Calculated properties

| compound | symmetry | functional | remark | result |
|---|---|---|---|---|
| CaMo<sub>2</sub>O<sub>6</sub> | No. 12 | r2SCAN | - | cell volume V 277.2 Å³; number of atoms in the cell 18 |
| Ba<sub>2</sub>SrInN | No. 123 | MACE-MPA-0 (machine-learned potential) | - | cell volume V (Z = 1) 171.8 Å³; volume per atom 34.35 Å³ |
| 3R-CuInO<sub>2</sub> | - | optB86b-vdW | - | volume of the conventional unit cell (hexagonal axes) 166.7 Å³; number of atoms in the cell 12 |
| Ba<sub>2</sub>ZrSnO<sub>6</sub> | No. 225 | HSEsol | - | unit-cell volume 560.4 Å³; number of formula units Z 4; volume per atom 14.01 Å³ |
| Ca<sub>4</sub>P<sub>2</sub>Te | No. 166 | r2SCAN+rVV10 | - | unit cell volume (hexagonal axes, Z = 3) 590.1 Å³ |
| Ta<sub>3</sub>Si | No. 82 | MACE-MPA-0 (machine-learned potential) | - | volume of the unit cell 539.9 Å³; number of atoms in the cell 32 |
| MoPt<sub>2</sub> | No. 12 | EAM (force field) | - | conventional cell volume 92.38 Å³; number of atoms in the cell 6 |
| Magnéli phase V<sub>5</sub>O<sub>9</sub> | No. 2 | r2SCAN+U+rVV10 | - | unit cell volume 281.4 Å³; number of atoms in the cell 28; volume per atom 10.05 Å³ |
| Zn5S4Te | I-4 | PBEsol | - | cell volume V 414.5 Å³; number of formula units Z 2 |
| NiCo<sub>2</sub>Sn<sub>2</sub> | No. 187 | HSE06 | not the ground state; doubtful | unit cell volume 82.71 Å³; number of atoms in the cell 5; volume per atom 16.54 Å³ |
| Mn<sub>8</sub>CN | No. 225 | PBE | doubtful | volume of the unit cell (40 atoms) 424.2 Å³; volume per atom 10.61 Å³ |
| TlSmW<sub>2</sub>O<sub>8</sub> | No. 15 | r2SCAN+rVV10 | - | unit-cell volume (Z = 4) 648.5 Å³; volume per atom 13.51 Å³ |
| Ti<sub>3</sub>N<sub>2</sub>H | No. 160 | r2SCAN | - | cell volume V (hexagonal axes, Z = 3) 172.1 Å³ |
| BaSrMg<sub>4</sub> | No. 216 | SCAN | - | cell volume 784.5 Å³; number of formula units Z 4; volume per atom 32.69 Å³ |
| ZnIn<sub>3</sub>AsS<sub>4</sub> | No. 1 | PBEsol | - | conventional cell volume 224.8 Å³; number of atoms in the cell 9 |
| U3N5 | R-3m | r2SCAN | - | unit-cell volume (hexagonal axes) 314.4 Å³; number of atoms in the cell 24; volume per atom 13.10 Å³ |
| YbNi | No. 221 | r2SCAN+rVV10 | - | conventional cell volume (2 atoms) 35.78 Å³ |
| YVSe<sub>4</sub> | No. 88 | PBEsol | - | unit cell volume 581.0 Å³; number of formula units Z 4 |
| In<sub>8</sub>N<sub>5</sub>P<sub>3</sub> | No. 156 | PET-OMat-S+D3(BJ) (machine-learned potential) | - | volume of the unit cell (Z = 1) 304.5 Å³ |
| CdZn<sub>3</sub>Be<sub>4</sub>Se<sub>8</sub> | No. 6 | r2SCAN | - | conventional cell volume 327.7 Å³; number of atoms in the cell 16 |
| IrCoNi<sub>2</sub>Si<sub>4</sub> | No. 6 | PBE | - | unit cell volume 101.9 Å³; number of atoms in the cell 8; volume per atom 12.74 Å³ |
| Ba2TiZrO6 | Fm-3m | SevenNet-l3i5 (machine-learned potential) | - | cell volume 568.0 Å³; number of formula units Z 4; volume per atom 14.20 Å³ |
| SnGe<sub>3</sub>Te<sub>4</sub> | No. 166 | PBEsol | - | cell volume (hexagonal axes) 648.8 Å³; number of formula units Z 3 |
| SiO | No. 63 | r2SCAN+rVV10 | - | unit cell volume 104.4 Å³; number of atoms in the cell 8; volume per atom 13.05 Å³ |
| Cs<sub>3</sub>PO<sub>2</sub>S<sub>2</sub> | No. 44 | PET-MAD-S 1.6 (machine-learned potential) | - | unit cell volume (Z = 2) 485.6 Å³ |
| Rb<sub>2</sub>Ac<sub>3</sub>AsS<sub>4</sub> | No. 194 | r2SCAN+rVV10 | - | volume of the unit cell (Z = 2) 654.8 Å³ |
| Ga2SbSe | P4/mmm | r2SCAN+rVV10 | - | volume of the unit cell 87.16 Å³; number of atoms in the cell 4 |
| Zr<sub>3</sub>CN<sub>2</sub> | No. 164 | r2SCAN | - | conventional cell volume 74.46 Å³; number of formula units Z 1 |
| FeNiC<sub>2</sub>O<sub>6</sub> | No. 148 | CHGNet 0.3.0 (machine-learned potential) | - | unit-cell volume (hexagonal axes, Z = 3) 293.0 Å³; volume per atom 9.768 Å³ |
| LaPd<sub>2</sub>Ge<sub>3</sub> | No. 191 | PBE | - | unit-cell volume 116.7 Å³; number of atoms in the cell 6 |
| TaNb<sub>3</sub>AsP<sub>3</sub> | No. 8 | r2SCAN | - | unit cell volume 260.6 Å³; number of atoms in the cell 16; volume per atom 16.29 Å³ |
| HfTiBr<sub>5</sub>Cl<sub>3</sub> | No. 1 | PET-MAD-S 1.6+D3(BJ) (machine-learned potential) | - | unit cell volume 292.2 Å³; number of formula units Z 1 |